{"compound": "CdBiKCl6", "space_group": "P-31c", "method": "r²SCAN+rVV10", "computed bandgap [eV]": 4.45}
{"compound": "PdTlKCl3Br", "space_group": "Pm", "method": "LC-ωPBE+SOC", "computed bandgap [eV]": 7.81}
{"compound": "ordered Sr0.5Ca0.5CuP", "space_group": "P-3m1", "system": "(11-20) facet, 4.0 Å thick film", "method": "r²SCAN", "computed bandgap [eV]": 1.08}
{"compound": "Sc6Ge2SiS3", "space_group": "C2/m", "method": "HSE06", "computed bandgap [eV]": 0.00}
{"compound": "ZnCa7F16", "space_group": "Fm-3m", "system": "NM calculation", "method": "PBE0", "computed bandgap [eV]": 8.90}
{"compound": "zinc blende silicon carbide", "measured": "band gap = 2.2 eV (β (cubic, diamond-type))", "method": "GW (G0W0@r²SCAN)", "computed bandgap [eV]": 2.57}
{"compound": "Ti4CoAl3", "space_group": "Cm", "system": "+1% biaxial strain in the (001) plane, other dimensions held", "method": "HSE06", "computed bandgap [eV]": 0.00}
{"compound": "LuNaP2Se6", "space_group": "P-31c", "method": "HSE06", "computed bandgap [eV]": 3.06}
{"compound": "MgAg2SiTe4", "space_group": "I-42m", "system": "-1% biaxial strain in the (100) plane", "method": "HSE06", "computed bandgap [eV]": 1.40}
{"compound": "TiNbSe4", "space_group": "P2/m", "system": "-1% biaxial strain in the (001) plane", "method": "rVV10", "computed bandgap [eV]": 0.00}
{"compound": "NpPdTlTe3", "space_group": "P2_1/m", "method": "HSE06", "computed bandgap [eV]": 0.00}
{"compound": "CoSrGe2O6", "space_group": "C2/c", "method": "r²SCAN+U", "computed bandgap [eV]": 2.77}
{"compound": "OsRbCs2O4", "space_group": "C2", "method": "r²SCAN", "computed bandgap [eV]": 0.51}
{"compound": "AgAuTe2", "space_group": "Immm", "method": "HSE06", "computed bandgap [eV]": 0.00}
{"compound": "GaB2N2P", "space_group": "I-4m2", "system": "in the AlB2N2P lattice", "method": "HSE06", "computed bandgap [eV]": 1.80}
{"compound": "SnCaF6", "space_group": "R-3", "method": "HSE06", "computed bandgap [eV]": 8.15}
{"compound": "ZnSrS2", "space_group": "Pnma", "method": "r²SCAN", "computed bandgap [eV]": 3.11}
{"compound": "InLi2Ca", "space_group": "Fm-3m", "method": "HISS+SOC", "computed bandgap [eV]": 0.00}
{"compound": "IrGaSe3", "space_group": "P2_1/m", "method": "r²SCAN+rVV10", "computed bandgap [eV]": 0.90}
{"compound": "Mg2Na3H7", "space_group": "I4/mmm", "method": "HSE06", "computed bandgap [eV]": 4.21}
{"compound": "BNH2", "space_group": "P4_32_12", "system": "at 0.5 gigapascals", "method": "LDA", "computed bandgap [eV]": 4.70}
{"compound": "CuTaSe2", "space_group": "P6_3mc", "method": "PBEsol", "computed bandgap [eV]": 0.00}
{"compound": "AuRbClF2", "space_group": "C2/m", "method": "HSE03", "computed bandgap [eV]": 2.38}
{"compound": "LuTaS4", "space_group": "C2/c", "system": "+0.5% uniaxial strain along [001]", "method": "r²SCAN+SOC", "computed bandgap [eV]": 0.74}